DFT (r2SCAN) run on Sr4CaMn2O6S2 (P-4m2, #115), neutral S vacancy, S-rich growth conditions finished: defect formation energy (no ionic relaxation) = 4.42 eV, Δμ_tot = 0.0 μB
DFT (r2SCAN) run on Zn2(AsO4)(OH) (P-1), neutral H vacancy, H-rich finished: defect formation energy (no ionic relaxation) = 3.07 eV, Δμ_tot = 1 μB
DFT (r2SCAN) run on V2Ru3Zn (P4/mmm, #123), neutral Zn vacancy, Zn-rich growth conditions finished: defect formation energy (no ionic relaxation) = 2.28 eV
r2SCAN+rVV10 run on Ag2HgSnS4 (I-42m, #121), neutral Hg vacancy, Hg-rich growth conditions finished: defect formation energy (no ionic relaxation) = 2.24 eV, Δμ_tot = 0.0 μB
DFT (r2SCAN) run on Pd3Te2 (Cmcm), neutral Pd vacancy, site 8f at 0 0.34 0.57, Pd-rich finished: defect formation energy (no ionic relaxation) = 0.52 eV, Δμ_tot = 0.0 μB
DFT (r2SCAN) run on Ca3Zn3Te2O12 (Ia-3d, #230), neutral Te vacancy, Te-rich growth conditions finished: defect formation energy (no ionic relaxation) = 14.70 eV, Δμ_tot = 2 μB
DFT (r2SCAN) run on ScGa3N4 (Cm, #8), neutral Sc vacancy, Sc-rich growth conditions finished: defect formation energy (no ionic relaxation) = 9.85 eV, Δμ_tot = 3 μB
DFT (r2SCAN) run on SrP3 (C2/m, #12), neutral P vacancy, Wyckoff position 8j (0.14, 0.25, 0.82), P-rich limit finished: defect formation energy (no ionic relaxation) = 1.72 eV, Δμ_tot = 0.0 μB
DFT (r2SCAN) run on Ti6CN2 (P42/mnm), neutral Ti vacancy, site 8j at 0.3 0.3 0.33, Ti-rich finished: defect formation energy (no ionic relaxation) = 4.65 eV, Δμ_tot = 0.0 μB
DFT (r2SCAN) run on PrCu4Al8 (I4/mmm, #139), neutral Pr vacancy, Pr-rich growth conditions finished: defect formation energy (no ionic relaxation) = 2.94 eV, ΔM_tot (excluding 4f moments) = 0.0 μB
DFT (r2SCAN) run on DyOs2Si2 (I4/mmm, #139), neutral Dy vacancy, Dy-rich growth conditions finished: defect formation energy (no ionic relaxation) = 5.27 eV, ΔM_tot (excluding 4f moments) = 0.0 μB
DFT (r2SCAN) run on Ca3Rh2Ga3 (Pnma, #62), neutral Ca vacancy, 4c site (0.2, 0.25, 0.12), under Ca-rich conditions finished: defect formation energy (no ionic relaxation) = 2.58 eV, Δμ_tot = 0.0 μB
DFT (r2SCAN) run on BaCuIn2 (Cmcm, #63), neutral In vacancy, In-rich growth conditions finished: defect formation energy (no ionic relaxation) = 1.65 eV, Δμ_tot = 0.0 μB
DFT (r2SCAN) run on ScZr6Co2 (Immm, #71), neutral Sc vacancy, Wyckoff position 2a at (0, 0, 0), Sc-rich limit finished: defect formation energy (no ionic relaxation) = 1.79 eV, Δμ_tot = 0.0 μB
DFT (r2SCAN) run on Ag4CdGe2S7 (Cc, #9), neutral Ag vacancy, Wyckoff position 4a at (0.22, 0.31, 0.07), Ag-rich limit finished: defect formation energy (no ionic relaxation) = 1.21 eV
DFT (r2SCAN) run on MgIr3Si7 (R-3c, #167), neutral Mg vacancy, Mg-rich growth conditions finished: defect formation energy (no ionic relaxation) = 2.61 eV, Δμ_tot = 0.0 μB
DFT (r2SCAN) run on CaRhIn (Pnma, #62), neutral Ca vacancy, Ca-rich growth conditions finished: defect formation energy (no ionic relaxation) = 3.05 eV, Δμ_tot = 0.0 μB
DFT (r2SCAN) run on Mn5Ge3 (P6_3/mcm, #193), neutral Ge vacancy, Ge-rich growth conditions finished: defect formation energy (no ionic relaxation) = 2.17 eV, Δμ_tot = 2.5 μB
DFT (r2SCAN) run on BiO2 (C2/c, #15), neutral Bi vacancy, 4c site (0.25, 0.25, 0), under Bi-rich conditions finished: defect formation energy (no ionic relaxation) = 11.78 eV, Δμ_tot = 1 μB
DFT (r2SCAN) run on Ga7S10 (R32, #155), neutral S vacancy, Wyckoff position 9e at (0.18, 0, 0.5), S-rich limit finished: defect formation energy (no ionic relaxation) = 2.62 eV, Δμ_tot = 0.0 μB
DFT (r2SCAN) run on Zn3P2S8 (P-4n2, #118), neutral P vacancy, P-rich growth conditions (remark: ends as S on P's site beside a vacancy of S) finished: defect formation energy (no ionic relaxation) = 7.18 eV, Δμ_tot = 1 μB
DFT (r2SCAN) run on Mg4HgS5 (R3m, #160), neutral S vacancy, Wyckoff position 3a at (0, 0, 0.95), S-rich limit finished: defect formation energy (no ionic relaxation) = 2.95 eV, Δμ_tot = 0.0 μB
DFT (r2SCAN) run on monoclinic Nb6C5 (C2/m, #12), neutral C vacancy, Wyckoff position 2a at (0, 0, 0), C-rich limit finished: defect formation energy (no ionic relaxation) = 1.39 eV, Δμ_tot = 0.0 μB
DFT (r2SCAN) run on Sc3ZnN (Pm-3m, #221), neutral Sc vacancy, Sc-rich growth conditions finished: defect formation energy (no ionic relaxation) = 3.70 eV, Δμ_tot = 0.0 μB
DFT (r2SCAN) run on HoFeC2 (Amm2, #38), neutral C vacancy, C-rich growth conditions finished: defect formation energy (no ionic relaxation) = 1.57 eV, ΔM_tot (excluding 4f moments) = 0.7 μB
DFT (r2SCAN) run on CsCl-type HfCo, neutral Hf vacancy, Hf-rich growth conditions (remark: ends as Co on Hf's site beside a vacancy of Co) finished: defect formation energy (no ionic relaxation) = 4.05 eV, Δμ_tot = -0.9 μB
DFT (r2SCAN) run on LaCuIn (P-62m), neutral La vacancy, La-rich finished: defect formation energy (no ionic relaxation) = 3.05 eV, Δμ_tot = 0.0 μB
DFT (r2SCAN) run on MnRhP (P-62m, #189), neutral Mn vacancy, Mn-rich growth conditions finished: defect formation energy (no ionic relaxation) = 1.17 eV, Δμ_tot = 3.8 μB
r2SCAN+rVV10 run on AgMn2InTe4 (I-42m, #121), neutral Mn vacancy, Mn-rich growth conditions finished: defect formation energy (no ionic relaxation) = 2.66 eV, Δμ_tot = 3 μB
DFT (r2SCAN) run on ZnInAlO4 (Cmcm), neutral In vacancy, In-rich finished: defect formation energy (no ionic relaxation) = 10.48 eV
DFT (r2SCAN) run on RhPdZnAl (P4mm, #99), neutral Zn vacancy, Zn-rich growth conditions finished: defect formation energy (no ionic relaxation) = 1.51 eV, Δμ_tot = 0.0 μB
DFT (r2SCAN) run on Sc4Ru7Ge6 (Im-3m), neutral Ru vacancy, site 12d at 0.25 0 0.5, Ru-rich finished: defect formation energy (no ionic relaxation) = 1.69 eV, Δμ_tot = 0.0 μB